DFT results

Pm-3m YB6(111) on P63mc GaN(11-20)
functional: r²SCAN+rVV10
remark: this method failed a lab check: work of separation
interface separation energy: 1.92 J/m2

P63/mmc La(0001) on I4/mcm Mo2B(101)
functional: r²SCAN+rVV10
interface separation energy: 3.30 J/m2
closest atomic contact across the interface: 2.56 Å
work function of La minus that of Mo2B: -0.655 eV

YCu5(0001) [P6/mmm]/BaSnF6(11-20) [R-3] stack
functional: r²SCAN+rVV10
remark: this method failed a lab check: work of separation
interface separation energy: 1.53 J/m2

BiScO3(010) [Cc]/SnO2(100) [P42/mnm] stack
functional: r²SCAN+rVV10
interface separation energy: 2.06 J/m2
closest atomic contact across the interface: 2.04 Å

As2O5(100) [P212121]/OsAl2(110) [I4/mmm] stack
functional: r²SCAN+rVV10
interface separation energy: 2.65 J/m2
closest atomic contact across the interface: 1.76 Å
interfacial dipole shift: 1.32 eV

Ru(0001) [P63/mmc]/LaRu2(111) [Fd-3m] stack
functional: r²SCAN+rVV10
interface separation energy: 3.13 J/m2
closest atomic contact across the interface: 2.60 Å
work function of Ru minus that of LaRu2: 2.31 eV

IrO2(110) [P42/mnm]/ZnSb(001) [Pbca] stack
functional: r²SCAN+rVV10
remark: this method failed a lab check: work of separation
interface separation energy: 1.92 J/m2

TaC(100) [Fm-3m]/PdAs2(100) [Pa-3] stack
functional: r²SCAN+rVV10
interface separation energy: 1.73 J/m2
closest atomic contact across the interface: 2.69 Å
work function of TaC minus that of PdAs2: -1.41 eV